Simulation summary

formula  symmetry  case  method  result
PdAg3  I4/mmm  -  PBEsol  lowest optical phonon at the zone centre (negative if imaginary) 127.3 cm⁻¹; resistivity from phonons at 300 K (in the basal plane) 1.897 μΩ cm; resistivity from phonons at 300 K (along c) 1.638 μΩ cm; electron-phonon coupling constant λ 0.090; electrons' mean free path at 300 K 58.26 nm
CrB-type MoB  -  under biaxial strain of +0.8% in the (001) plane  MACE-MPA-0 (machine-learned potential)  lowest optical phonon at the zone centre (negative if imaginary) 162.1 cm⁻¹
GaB3N3As  #156  -  PBEsol  lowest optical phonon at the zone centre (negative if imaginary) 108.0 cm⁻¹
KBaTeF  #129  -  PET-MAD-S 1.6+D3(BJ) (machine-learned potential)  lowest optical phonon at the zone centre (negative if imaginary) 55.02 cm⁻¹
MgPt5  Cmmm  -  PBEsol  lowest optical phonon at the zone centre (negative if imaginary) 95.10 cm⁻¹
ZrPtIn  P-62m  -  r2SCAN  lowest optical phonon at the zone centre (negative if imaginary) 66.98 cm⁻¹
KTlAgTaSe4  #23  in the unit cell of KTlInTaSe4  r2SCAN  lowest optical phonon at the zone centre (negative if imaginary) -57.62 cm⁻¹; mean electronic relative permittivity 5.929; long-wavelength refractive index (mean over directions) 2.435
trigonal Se  #152  -  PET-MAD-S 1.6+D3(BJ) (machine-learned potential)  lowest optical phonon at the zone centre (negative if imaginary) 94.97 cm⁻¹
Ba2IrO4  #139  under biaxial strain of -0.5% in the (110) plane  PBEsol  lowest optical phonon at the zone centre (negative if imaginary) 94.63 cm⁻¹
D022 TaAl3  #139  under biaxial strain of -0.5% in the (100) plane  EAM (force field)  lowest optical phonon at the zone centre (negative if imaginary) 113.0 cm⁻¹
Ca2SF2  P-3m1  +4.5% shear strain between [0001] and [1-100]  r2SCAN  lowest optical phonon at the zone centre (negative if imaginary) 149.6 cm⁻¹; mean electronic relative permittivity 3.176; long-wavelength refractive index (mean over directions) 1.782
ordered Ta0.5Nb2.5Co  #139  -  r2SCAN  lowest optical phonon at the zone centre (negative if imaginary) 13.81 cm⁻¹
NaKTe  F-43m  -  PBEsol  lowest optical phonon at the zone centre (negative if imaginary) 110.9 cm⁻¹; mean electronic relative permittivity 3.967; long-wavelength refractive index (mean over directions) 1.992; birefringence (extraordinary less ordinary index) 0.000
Zn5Ag  P4/mmm  -  HSE06  lowest optical phonon at the zone centre (negative if imaginary) 55.59 cm⁻¹
TiAgAl  #194  in the unit cell of TiPdAl  HISS  lowest optical phonon at the zone centre (negative if imaginary) 78.39 cm⁻¹
TiTa4W5  #123  -  PET-OMAD-S (machine-learned potential)  lowest optical phonon at the zone centre (negative if imaginary) 35.74 cm⁻¹
MoN  #194  -  r2SCAN  lowest optical phonon at the zone centre (negative if imaginary) 113.7 cm⁻¹
ordered Mg0.25Hg0.75Te  #38  -  PET-OMat-S (machine-learned potential)  lowest optical phonon at the zone centre (negative if imaginary) 16.66 cm⁻¹
NbMoRuPt  Ama2  -  SevenNet-0 (machine-learned potential)  lowest optical phonon at the zone centre (negative if imaginary) 60.14 cm⁻¹
ZnPd2Cu  Fm-3m  -  HSE03  lowest optical phonon at the zone centre (negative if imaginary) 153.4 cm⁻¹
Al2NP  #156  under biaxial strain of +1.6% in the (11-20) plane  GAM  lowest optical phonon at the zone centre (negative if imaginary) 162.4 cm⁻¹
ordered Mg0.25Cd0.75O  #215  under uniaxial strain of +1.5% in the [110] direction  MACE-MPA-0+D3(BJ) (machine-learned potential)  lowest optical phonon at the zone centre (negative if imaginary) 71.30 cm⁻¹
VAs  #109  -  optPBE-vdW  lowest optical phonon at the zone centre (negative if imaginary) 151.1 cm⁻¹
ordered Hg0.375Zn0.625S  #156  -  PBEsol  lowest optical phonon at the zone centre (negative if imaginary) 18.72 cm⁻¹; lattice thermal conductivity across the c axis at 300 K 2.157 W/(m K); mean lattice thermal conductivity at 300 K with a single isotope of each element 1.712 W/(m K)
Hf6O  P-31m  -  PBEsol  lowest optical phonon at the zone centre (negative if imaginary) 83.85 cm⁻¹
Rb2BaSn2Te4  #12  -  r2SCAN  lowest optical phonon at the zone centre (negative if imaginary) 38.05 cm⁻¹
AuInTe2  #1  under biaxial strain of -0.8% in the (001) plane  PBEsol  lowest optical phonon at the zone centre (negative if imaginary) 19.08 cm⁻¹
NaFeO6Br  #149  in the unit cell of NaFeO6I  HSE06  lowest optical phonon at the zone centre (negative if imaginary) 118.3 cm⁻¹
Rh2Ga5  #15  -  PET-OMAD-S (machine-learned potential)  lowest optical phonon at the zone centre (negative if imaginary) 58.47 cm⁻¹
In2Al2NAs3  #38  -  r2SCAN  lowest optical phonon at the zone centre (negative if imaginary) 43.45 cm⁻¹
GeTl2Se2O8  #166  -  PBEsol  lowest optical phonon at the zone centre (negative if imaginary) -58.04 cm⁻¹; mean electronic relative permittivity 4.553; long-wavelength refractive index (mean over directions) 2.134; birefringence (extraordinary less ordinary index) -0.002
ordered AgGaS1.5Te0.5  #5  under biaxial strain of -0.75% in the (010) plane  revPBE0  lowest optical phonon at the zone centre (negative if imaginary) 34.59 cm⁻¹